DFT results

Within r2SCAN, ScZrPdIn in #99 is found to have an energy above the ground-state hull of 71 meV/atom, an E<sub>coh</sub> of 4.66 eV/atom, a DOS at the Fermi level of 0.70 per eV per atom, a bare linear specific-heat coefficient γ<sub>b</sub> of 6.56 mJ/(mol K²) and a D<sub>calc</sub> of 7.36 g cm⁻³.

Within r2SCAN, AlTa<sub>4</sub>Se<sub>8</sub> in #216 is found to have an energy above the ground-state hull of 0.0 meV/atom, an E<sub>coh</sub> of 5.21 eV/atom, a DOS at the Fermi level of 0.55 per eV per atom, a bare linear specific-heat coefficient γ<sub>b</sub> of 16.9 mJ/(mol K²), a D<sub>calc</sub> of 8.08 g cm⁻³ and a spin-orbit-corrected formation energy per atom of -0.932 eV/atom.

Mg<sub>2</sub>PtGe<sub>2</sub> in #12 was studied in r2SCAN, where its energy above the ground-state hull equals 27 meV/atom, its E<sub>coh</sub> equals 3.85 eV/atom, its DOS at the Fermi level equals 0.27 per eV per atom, its bare linear specific-heat coefficient γ<sub>b</sub> equals 3.20 mJ/(mol K²), its D<sub>calc</sub> equals 7.10 g cm⁻³ and its spin-orbit-corrected formation energy per atom equals -0.471 eV/atom.

Within r2SCAN, Sc<sub>2</sub>RuPt<sub>3</sub>Si<sub>4</sub> in #115 is found to have an energy above the ground-state hull of 42 meV/atom, an E<sub>coh</sub> of 6.03 eV/atom, a DOS at the Fermi level of 0.32 per eV per atom, a bare linear specific-heat coefficient γ<sub>b</sub> of 7.6 mJ/(mol K²), a D<sub>calc</sub> of 9.19 g cm⁻³ and a spin-orbit-corrected formation energy per atom of -1.019 eV/atom.

Within r2SCAN+rVV10, Cu<sub>2</sub>ZnGeTe<sub>3</sub>S in #8 is found to have an energy above the ground-state hull of 61 meV/atom, an E<sub>coh</sub> of 3.34 eV/atom, a DOS at the Fermi level of 0.013 per eV per atom, a bare linear specific-heat coefficient γ<sub>b</sub> of 0.24 mJ/(mol K²), a D<sub>calc</sub> of 5.78 g cm⁻³ and a spin-orbit-corrected formation energy per atom of -0.262 eV/atom.

nitinol (TiNi) in #62 was studied in r2SCAN, where its energy above the ground-state hull equals 0.0 meV/atom, its E<sub>coh</sub> equals 5.07 eV/atom, its DOS at the Fermi level equals 0.55 per eV per atom, its bare linear specific-heat coefficient γ<sub>b</sub> equals 2.62 mJ/(mol K²) and its D<sub>calc</sub> equals 6.62 g cm⁻³. Experiment gives TiNi (high-temperature phase, Pm-3m) a density of 6.45 g/cm³ (Nitinol, near-equiatomic).

Within r2SCAN, Nb<sub>6</sub>P<sub>2</sub>N in #12 is found to have an energy above the ground-state hull of 67 meV/atom, an E<sub>coh</sub> of 6.48 eV/atom, a DOS at the Fermi level of 0.46 per eV per atom, a bare linear specific-heat coefficient γ<sub>b</sub> of 9.72 mJ/(mol K²) and a D<sub>calc</sub> of 7.77 g cm⁻³.

Ni4Zn3Al in P4/mmm was studied in r2SCAN, where its energy above the ground-state hull equals 3 meV/atom, its E<sub>coh</sub> equals 3.68 eV/atom, its DOS at the Fermi level equals 0.38 per eV per atom, its bare linear specific-heat coefficient γ<sub>b</sub> equals 7.20 mJ/(mol K²) and its D<sub>calc</sub> equals 8.18 g cm⁻³.

Within r2SCAN, Fe<sub>3</sub>As in #221 is found to have an energy above the ground-state hull of 7 meV/atom, an E<sub>coh</sub> of 4.27 eV/atom, a DOS at the Fermi level of 0.39 per eV per atom, a bare linear specific-heat coefficient γ<sub>b</sub> of 3.64 mJ/(mol K²) and a D<sub>calc</sub> of 7.89 g cm⁻³.

La<sub>2</sub>Zn<sub>5</sub>Si<sub>3</sub> in #115 was studied in r2SCAN, where its energy above the ground-state hull equals 113 meV/atom, its E<sub>coh</sub> equals 3.32 eV/atom, its DOS at the Fermi level equals 0.31 per eV per atom, its bare linear specific-heat coefficient γ<sub>b</sub> equals 7.2 mJ/(mol K²) and its D<sub>calc</sub> equals 6.08 g cm⁻³.

Sc3CoSn in P63/mmc was studied in r2SCAN, where its energy above the ground-state hull equals 103 meV/atom, its E<sub>coh</sub> equals 4.43 eV/atom, its DOS at the Fermi level equals 0.27 per eV per atom, its bare linear specific-heat coefficient γ<sub>b</sub> equals 3.20 mJ/(mol K²), its D<sub>calc</sub> equals 4.97 g cm⁻³ and its spin-orbit-corrected formation energy per atom equals -0.418 eV/atom.

Within r2SCAN, K<sub>2</sub>AlF<sub>6</sub> in #164 is found to have an energy above the ground-state hull of 62 meV/atom, an E<sub>coh</sub> of 4.26 eV/atom, a DOS at the Fermi level of 0.87 per eV per atom, a bare linear specific-heat coefficient γ<sub>b</sub> of 18.54 mJ/(mol K²) and a D<sub>calc</sub> of 2.95 g cm⁻³.

La<sub>8</sub>Si<sub>3</sub>Sb<sub>3</sub> in #5 was studied in r2SCAN+rVV10, where its energy above the ground-state hull equals 7 meV/atom, its E<sub>coh</sub> equals 5.10 eV/atom, its DOS at the Fermi level equals 0.99 per eV per atom, its bare linear specific-heat coefficient γ<sub>b</sub> equals 32.8 mJ/(mol K²), its D<sub>calc</sub> equals 6.06 g cm⁻³ and its spin-orbit-corrected formation energy per atom equals -1.053 eV/atom.

Within r2SCAN, Nb<sub>7</sub>Ir<sub>6</sub> in #166 is found to have an energy above the ground-state hull of 31 meV/atom, an E<sub>coh</sub> of 7.29 eV/atom, a DOS at the Fermi level of 0.81 per eV per atom, a bare linear specific-heat coefficient γ<sub>b</sub> of 25.0 mJ/(mol K²), a D<sub>calc</sub> of 13.99 g cm⁻³ and a spin-orbit-corrected formation energy per atom of -0.552 eV/atom.

Within r2SCAN+rVV10, MgSb in #62 is found to have an energy above the ground-state hull of 96 meV/atom, an E<sub>coh</sub> of 2.62 eV/atom, a DOS at the Fermi level of 0.19 per eV per atom, a bare linear specific-heat coefficient γ<sub>b</sub> of 0.92 mJ/(mol K²), a D<sub>calc</sub> of 4.39 g cm⁻³ and a spin-orbit-corrected formation energy per atom of -0.315 eV/atom.

Within r2SCAN, fcc erbium dihydride (ErH2) is found to have an energy above the ground-state hull of 0.0 meV/atom, a DOS at the Fermi level of 0.20 per eV per atom, a bare linear specific-heat coefficient γ<sub>b</sub> of 1.38 mJ/(mol K²) and a D<sub>calc</sub> of 8.47 g cm⁻³. Measurements on it find a density of 8.36 g/cm³ (fluorite).

Hf<sub>2</sub>Ti<sub>3</sub>Zn<sub>3</sub> in #47 was studied in r2SCAN, where its energy above the ground-state hull equals 56 meV/atom, its E<sub>coh</sub> equals 4.05 eV/atom, its DOS at the Fermi level equals 0.61 per eV per atom, its bare linear specific-heat coefficient γ<sub>b</sub> equals 11.60 mJ/(mol K²), its D<sub>calc</sub> equals 8.43 g cm⁻³ and its spin-orbit-corrected formation energy per atom equals -0.154 eV/atom.

U<sub>2</sub>In<sub>3</sub>Sn<sub>3</sub> in #47 was studied in r2SCAN, where its energy above the ground-state hull equals 0.0 meV/atom, its E<sub>coh</sub> equals 3.79 eV/atom, its DOS at the Fermi level equals 0.57 per eV per atom, its bare linear specific-heat coefficient γ<sub>b</sub> equals 10.72 mJ/(mol K²), its D<sub>calc</sub> equals 9.67 g cm⁻³ and its spin-orbit-corrected formation energy per atom equals -0.296 eV/atom.

Within r2SCAN+rVV10, LaY4Bi5 in Immm is found to have an energy above the ground-state hull of 12 meV/atom, an E<sub>coh</sub> of 4.60 eV/atom, a DOS at the Fermi level of 0.11 per eV per atom, a bare linear specific-heat coefficient γ<sub>b</sub> of 2.6 mJ/(mol K²), a D<sub>calc</sub> of 7.94 g cm⁻³ and a spin-orbit-corrected formation energy per atom of -1.145 eV/atom.

Sc3Mg3In2 in Pm was studied in r2SCAN, where its energy above the ground-state hull equals 25 meV/atom, its E<sub>coh</sub> equals 3.06 eV/atom, its DOS at the Fermi level equals 0.61 per eV per atom, its bare linear specific-heat coefficient γ<sub>b</sub> equals 11.52 mJ/(mol K²) and its D<sub>calc</sub> equals 4.08 g cm⁻³.

Within r2SCAN, ZrRuB4 in Pbam is found to have an energy above the ground-state hull of 33 meV/atom, an E<sub>coh</sub> of 6.78 eV/atom, a DOS at the Fermi level of 0.24 per eV per atom, a bare linear specific-heat coefficient γ<sub>b</sub> of 3.42 mJ/(mol K²) and a D<sub>calc</sub> of 6.86 g cm⁻³.

Hf<sub>2</sub>Ir<sub>3</sub>In<sub>2</sub> in #166 was studied in r2SCAN, where its energy above the ground-state hull equals 0.0 meV/atom, its E<sub>coh</sub> equals 6.33 eV/atom, its DOS at the Fermi level equals 0.25 per eV per atom, its bare linear specific-heat coefficient γ<sub>b</sub> equals 4.13 mJ/(mol K²), its D<sub>calc</sub> equals 14.66 g cm⁻³ and its spin-orbit-corrected formation energy per atom equals -0.769 eV/atom.

Within r2SCAN, La2Ni3Si in Fmmm is found to have an energy above the ground-state hull of 75 meV/atom, an E<sub>coh</sub> of 4.87 eV/atom, a DOS at the Fermi level of 0.62 per eV per atom, a bare linear specific-heat coefficient γ<sub>b</sub> of 8.82 mJ/(mol K²) and a D<sub>calc</sub> of 6.74 g cm⁻³.

Within r2SCAN, ThPd<sub>2</sub>Ge<sub>2</sub> in #139 is found to have an energy above the ground-state hull of 0.0 meV/atom, an E<sub>coh</sub> of 5.22 eV/atom, a DOS at the Fermi level of 0.42 per eV per atom, a bare linear specific-heat coefficient γ<sub>b</sub> of 4.95 mJ/(mol K²), a D<sub>calc</sub> of 10.35 g cm⁻³ and a spin-orbit-corrected formation energy per atom of -0.836 eV/atom.

Pd<sub>5</sub>Pt<sub>5</sub>In<sub>2</sub> in #12 was studied in r2SCAN, where its energy above the ground-state hull equals 21 meV/atom, its E<sub>coh</sub> equals 4.80 eV/atom, its DOS at the Fermi level equals 0.84 per eV per atom, its bare linear specific-heat coefficient γ<sub>b</sub> equals 23.8 mJ/(mol K²), its D<sub>calc</sub> equals 15.3 g cm⁻³ and its spin-orbit-corrected formation energy per atom equals -0.314 eV/atom.

Within r2SCAN, Zn<sub>4</sub>InSn in #216 is found to have an energy above the ground-state hull of 154 meV/atom, an E<sub>coh</sub> of 1.77 eV/atom, a DOS at the Fermi level of 0.39 per eV per atom, a bare linear specific-heat coefficient γ<sub>b</sub> of 5.58 mJ/(mol K²), a D<sub>calc</sub> of 7.44 g cm⁻³ and a spin-orbit-corrected formation energy per atom of 0.153 eV/atom.

Within r2SCAN, Zr<sub>9</sub>C<sub>2</sub>N<sub>4</sub> in #165 is found to have an energy above the ground-state hull of 103 meV/atom, an E<sub>coh</sub> of 7.00 eV/atom, a DOS at the Fermi level of 0.72 per eV per atom, a bare linear specific-heat coefficient γ<sub>b</sub> of 25.6 mJ/(mol K²) and a D<sub>calc</sub> of 6.75 g cm⁻³.

La<sub>2</sub>PdAl<sub>2</sub> in #12 was studied in r2SCAN, where its energy above the ground-state hull equals 68 meV/atom, its E<sub>coh</sub> equals 4.45 eV/atom, its DOS at the Fermi level equals 0.73 per eV per atom, its bare linear specific-heat coefficient γ<sub>b</sub> equals 8.65 mJ/(mol K²) and its D<sub>calc</sub> equals 6.01 g cm⁻³.

Within r2SCAN, Ca<sub>2</sub>PdPtZn in #44 is found to have an energy above the ground-state hull of 0.0 meV/atom, an E<sub>coh</sub> of 3.92 eV/atom, a DOS at the Fermi level of 0.40 per eV per atom, a bare linear specific-heat coefficient γ<sub>b</sub> of 4.70 mJ/(mol K²), a D<sub>calc</sub> of 7.07 g cm⁻³ and a spin-orbit-corrected formation energy per atom of -0.816 eV/atom.

Ru2ZrIn in Fm-3m was studied in r2SCAN, where its energy above the ground-state hull equals 24 meV/atom, its E<sub>coh</sub> equals 5.62 eV/atom, its DOS at the Fermi level equals 0.98 per eV per atom, its bare linear specific-heat coefficient γ<sub>b</sub> equals 9.20 mJ/(mol K²) and its D<sub>calc</sub> equals 10.1 g cm⁻³.

Within r2SCAN, Ir2ZnIn in Fm-3m is found to have an energy above the ground-state hull of 64 meV/atom, an E<sub>coh</sub> of 4.70 eV/atom, a DOS at the Fermi level of 0.25 per eV per atom, a bare linear specific-heat coefficient γ<sub>b</sub> of 2.32 mJ/(mol K²), a D<sub>calc</sub> of 15.44 g cm⁻³ and a spin-orbit-corrected formation energy per atom of -0.146 eV/atom.

Ca<sub>2</sub>Ru<sub>2</sub>C<sub>3</sub> in #14 was studied in r2SCAN, where its energy above the ground-state hull equals 105 meV/atom, its E<sub>coh</sub> equals 5.75 eV/atom, its DOS at the Fermi level equals 0.31 per eV per atom, its bare linear specific-heat coefficient γ<sub>b</sub> equals 5.11 mJ/(mol K²) and its D<sub>calc</sub> equals 5.28 g cm⁻³.